First-principles data

Q: What does r2SCAN shifted to the HSE06 gap give for orthorhombic Ba₂O₅Sb₂ (space group Pnma)?
A: The long-wavelength index of refraction is 1.96, the electronic part of the relative permittivity (ε_el) is 3.85, the refractive index n (λ = 589 nm) is 2.03, the long-wavelength refractive-index anisotropy is 0.081, the birefringence at 589 nm is 0.128 and the Abbe value is 17.

Q: What does r²SCAN give for the (11-20) surface of FeCo7 (space group P-6m2) (4.9 Å film) (remark: doubtful: the cells may differ in a second way, such as a distortion that only some of them made, so their differences needn't come from the stated change)?
A: The electronic density of states near the Fermi level (within about 0.2 eV) is 0.883 states/eV per atom.

Q: What does r²SCAN give for NaTcRhP2 (space group I-4m2)?
A: The average QTAIM atomic volume of Na is 8.2 Å3, the average QTAIM atomic volume of Tc is 17.1 Å3, the average QTAIM atomic volume of Rh is 17.9 Å3 and the average QTAIM atomic volume of P is 17.6 Å3.

Q: What does r²SCAN give for tetragonal BrCl₃F₄Rb₂Sc₂ (space group I4mm)?
A: The mean electronic dielectric constant ε_∞ is 2.616, the long-wavelength index of refraction (isotropic average) is 1.617 and the birefringence Δn (n_e − n_o) is 0.140.

Q: What does r2SCAN+rVV10 and r2SCAN give for tetragonal Hf₂La₂O₅Te₂ (space group I4/mmm)?
A: The electron–LO-phonon coupling constant α_e is 1.42, the electron-polaron binding energy E_b is 75 meV and the e⁻ polaron eff. mass is 0.77 m_0.

Task: estimate the HSE06 result for BaLa2Ga3 (space group P4/mmm).
Answer: lowest zone-centre optic mode frequency (negative when imaginary) 50.88 cm-1

Q: What does r²SCAN give for monoclinic O₆Sr₃W (space group C2/m) ((010) in-plane biaxial strain of -1%)?
A: The atomic volume is 14.8 Å³/atom.

Task: estimate the r2SCAN+rVV10 result for MoS₂(0001) [P6₃/mmc] with a LuIr₂(111) [Fd3̄m] overlayer (remark: this method failed a lab check: work of separation).
Answer: ideal work of separation 1.87 J m⁻²

Task: estimate the r2SCAN+rVV10 result for the 119Sn Mössbauer spectrum of Ba4SnI4 (space group C2/m).
Answer: tin isomer shift referenced to SnO₂ or CaSnO₃ 1.95 mm/s, nuclear quadrupole splitting of Sn -0.26 mm/s, V_zz(Sn) 3.03 ×10²¹ V/m² and tin electric field gradient (EFG) asymmetry parameter 0.37

Q: What does r²SCAN give for monoclinic As₂GaSe₃Y₆ (space group C2/m)?
A: The density of states at the Fermi energy is 0.26 per eV per atom.

Task: estimate the r²SCAN result for tetragonal CuGa₂YZn (space group I4̄m2).
Answer: ε_2 at 0.5 eV excluding the intraband (Drude) term 28, ε_2 at 0.75 eV excluding the intraband (Drude) term 22, ε_2 at 1 eV excluding the intraband (Drude) term 23, ε_2 at 1.25 eV excluding the intraband (Drude) term 19, ε_2 at 1.5 eV excluding the intraband (Drude) term 14 and ε_2 at 2 eV excluding the intraband (Drude) term 13

Task: estimate the r²SCAN result for monoclinic Ba₆In₂Ir (space group P2₁/c).
Answer: atomic volume 46.9 Å³/atom

Task: estimate the r2SCAN+rVV10 result for CaAgBiTe3 (space group P21/m).
Answer: slope of E_g versus pressure 50.1 meV/GPa, calculated band gap volume deformation potential -1.89 eV, calculated change in the smallest direct energy gap per unit volumetric strain -3.10 eV and bulk modulus (K) 37.8 GPa

Q: What does r2SCAN+rVV10 give for monoclinic C₈H₁₂MgN₂O₈ (space group P2₁/c)?
A: The V_zz(N) is -8.12 ×10²¹ V/m², the nitrogen electric field gradient (EFG) asymmetry parameter is 0.08, the size of the N NMR quadrupolar coupling C_Q is 4.01 MHz, the N NQR frequency ν_NQR (highest line) is 3.09 MHz, the V_zz(Mg) is -0.52 ×10²¹ V/m² and the magnesium electric field gradient (EFG) asymmetry parameter is 0.76.

Task: estimate the r²SCAN result for monoclinic Ge₅Ir₄ (space group P2₁/m).
Answer: average QTAIM atomic volume of Ir 19.1 Å3 and average QTAIM atomic volume of Ge 13.3 Å3

Task: estimate the HSE06 result for tetragonal In₂Po₄Zn (space group I4̄).
Answer: calculated smallest valence-to-conduction band separation at the same k-point 0.60 eV and calculated energy gap including spin-orbit interaction 0.00 eV

Q: What does r2SCAN+rVV10 give for tetragonal ordered Mg₀.₅Hg₀.₂₅Cd₀.₂₅S (space group I4̄2m)?
A: The atomic volume is 23.8 Å³/atom.

Task: estimate the PBEsol+DMFT at 600 K with a fixed double counting, paramagnetic result for monoclinic Al₃Ca₂Mn (space group C2) (double counting: fixed, bands: pbesol, kelvin: 600).
Answer: DMFT gap in the paramagnetic phase 0.0 eV, largest long-lived local moment along one axis in paramagnetic DMFT 3.60 μ_B and maximum root-mean-square z component of the instantaneous local moment in DMFT 3.73 μ_B

Task: estimate the r2SCAN+rVV10 with HSE06 band edges result for LiCl(100) [Fm3̄m]/Bi₂Sn₂O₇(110) [Fd3̄m].
Answer: valence band offset ΔE_v (positive if lower in the substrate) -0.474 eV and conduction band offset ΔE_c (positive if lower in the substrate) 3.91 eV

Task: estimate the HSE06 result for monoclinic AsBa₂N₂ (space group C2/m).
Answer: calculated electronic band gap 1.21 eV

Task: estimate the r²SCAN result for cubic NZn₃Zr₃ (space group Fd3̄m).
Answer: formation energy per atom -0.85 eV atom⁻¹

Q: What does HSE06 give for C20H40CoN4O12 (space group P-1)?
A: The calculated electronic band gap is 3.67 eV.

Q: What does PBEsol give for Cl substituting for S (2-fold site) in RbFeS2 (space group C2/m) (1 in 20) (remark: doubtful)?
A: The total spin magnetic moment of the cell is 0.006 μ_B and the max. atomic spin moment m_s is 2.447 μ_B.

Task: estimate the r²SCAN result for Y4Ta2Ga3C3 (space group C2/c).
Answer: Bader partial charge averaged over Y sites 1.69 e, Bader partial charge averaged over Ta sites 1.45 e, Bader partial charge averaged over Ga sites -1.14 e and Bader partial charge averaged over C sites -2.08 e

Task: estimate the r2SCAN+U result for monoclinic GdMoO₆Ti (space group P2₁/c) (remark: without LO-TO splitting).
Answer: highest Γ-point phonon frequency 840 cm-1

Q: What does r2SCAN+rVV10 give for BiScSe3 (space group R3m) (at 300 K)?
A: The median mean free path Λ of thermal energy carriers is 48 nm, the median speed of heat-carrying phonons is 1.8 km s⁻¹ and the median phonon scattering time for heat-carrying modes is 22 ps.

Q: What does r²SCAN give for orthorhombic FrHPd (space group Cmcm)?
A: The formation energy per atom is -0.27 eV atom⁻¹.

Q: What does r²SCAN give for tetragonal Al₂LaPtSi (space group I4mm)?
A: The lanthanum 5d occupation number per atom is 2.3, the centre of gravity of the occupied La 5d states with respect to the Fermi energy is -2.70 eV, the lanthanum 4f occupation number per atom is 0.2, the centre of gravity of the occupied La 4f states with respect to the Fermi energy is -1.95 eV, the platinum 5d occupation number per atom is 9.0 and the centre of gravity of the occupied Pt 5d states with respect to the Fermi energy is -4.23 eV.

Task: estimate the r²SCAN result for orthorhombic AgKNpS₃ (space group Cmcm).
Answer: formation energy per atom -1.45 eV atom⁻¹

Q: What does r²SCAN give for triclinic Cr₂Ir₉Mn (space group P1̄)?
A: The magnitude of the Cr spin magnetic moment with spin-orbit coupling is 2.50 μ_B and the magnitude of the Mn spin magnetic moment with spin-orbit coupling is 3.37 μ_B.

Task: estimate the PBEsol result for a neutral B interstitial (Bᵢ) in monoclinic B₅H₃O₁₁Sr₂ (space group C2) (42-atom simulation cell, with respect to the elemental phases).
Answer: defect formation enthalpy ΔH_f 2.38 eV

Q: What does PET-OMat-S (machine-learned potential) give for orthorhombic Al₂Fe₃ (space group Fdd2) ((010) in-plane biaxial strain of -2.4%)?
A: The strain energy E_s is 13.52 meV/atom and the average in-plane normal stress (+ tensile, − compressive) is -7.471 GPa.